Ba₂AgPtO₆ (#87) | DFT (r2SCAN) | energy above hull (E_hull): 85 meV per atom | cohesive energy: 4.44 eV/atom | total density of states (TDOS) at E_F: 0.47 per eV per atom | band value of the electronic specific heat coefficient: 11.0 mJ/(mol K²) | density: 7.71 g/cc | formation energy per atom including spin-orbit coupling: -1.490 eV/atom
DyMn₄Al₈ (#139) | DFT (r2SCAN) | energy above hull (E_hull): 0.0 meV per atom | total density of states (TDOS) at E_F: 0.30 per eV per atom | band value of the electronic specific heat coefficient: 9.1 mJ/(mol K²) | density: 4.95 g/cc | net magnetisation without the 4f contribution: 0.00 μB per formula unit
MgAgGa (#187) | DFT (r2SCAN) | energy above hull (E_hull): 18 meV per atom | cohesive energy: 2.61 eV/atom | total density of states (TDOS) at E_F: 0.28 per eV per atom | band value of the electronic specific heat coefficient: 1.95 mJ/(mol K²) | density: 6.20 g/cc
HfRhAl₅ (#123) | DFT (r2SCAN) | energy above hull (E_hull): 13 meV per atom | cohesive energy: 4.88 eV/atom | total density of states (TDOS) at E_F: 0.29 per eV per atom | band value of the electronic specific heat coefficient: 4.83 mJ/(mol K²) | density: 5.93 g/cc | formation energy per atom including spin-orbit coupling: -0.623 eV/atom
ZrPd₄Al₃ (#166) | DFT (r2SCAN) | energy above hull (E_hull): 68 meV per atom | cohesive energy: 4.93 eV/atom | total density of states (TDOS) at E_F: 0.52 per eV per atom | band value of the electronic specific heat coefficient: 9.84 mJ/(mol K²) | density: 7.95 g/cc
Zr₆VTe₂ (#189) | DFT (r2SCAN) | energy above hull (E_hull): 15 meV per atom | cohesive energy: 5.31 eV/atom | total density of states (TDOS) at E_F: 0.45 per eV per atom | band value of the electronic specific heat coefficient: 9.54 mJ/(mol K²) | density: 7.21 g/cc | formation energy per atom including spin-orbit coupling: -0.494 eV/atom
Ca2MgIr4Ge3 (P-4m2) | DFT (r2SCAN) | energy above hull (E_hull): 0.0 meV per atom | cohesive energy: 5.28 eV/atom | total density of states (TDOS) at E_F: 0.34 per eV per atom | band value of the electronic specific heat coefficient: 8.0 mJ/(mol K²) | density: 10 g/cc | formation energy per atom including spin-orbit coupling: -0.652 eV/atom
Pd₈AlSb₂ (#12) | DFT (r2SCAN) | energy above hull (E_hull): 41 meV per atom | cohesive energy: 4.27 eV/atom | total density of states (TDOS) at E_F: 0.34 per eV per atom | band value of the electronic specific heat coefficient: 8.9 mJ/(mol K²) | density: 10.4 g/cc | formation energy per atom including spin-orbit coupling: -0.489 eV/atom
CaGa₈ (#139) | DFT (r2SCAN) | energy above hull (E_hull): 172 meV per atom | cohesive energy: 2.82 eV/atom | total density of states (TDOS) at E_F: 0.35 per eV per atom | band value of the electronic specific heat coefficient: 7.38 mJ/(mol K²) | density: 5.77 g/cc
Sc₂HfRu₃ (#164) | DFT (r2SCAN) | energy above hull (E_hull): 1 meV per atom | cohesive energy: 6.25 eV/atom | total density of states (TDOS) at E_F: 0.55 per eV per atom | band value of the electronic specific heat coefficient: 7.80 mJ/(mol K²) | density: 9.63 g/cc | formation energy per atom including spin-orbit coupling: -0.698 eV/atom
Sc2Hf3Zr (C2/c) | DFT (r2SCAN) | energy above hull (E_hull): 59 meV per atom | cohesive energy: 5.42 eV/atom | total density of states (TDOS) at E_F: 1.21 per eV per atom | band value of the electronic specific heat coefficient: 17.04 mJ/(mol K²) | density: 8.57 g/cc | formation energy per atom including spin-orbit coupling: 0.045 eV/atom
ZnInGa3 (I4mm) | DFT (r2SCAN) | energy above hull (E_hull): 50 meV per atom | cohesive energy: 2.43 eV/atom | total density of states (TDOS) at E_F: 0.31 per eV per atom | band value of the electronic specific heat coefficient: 3.70 mJ/(mol K²) | density: 6.65 g/cc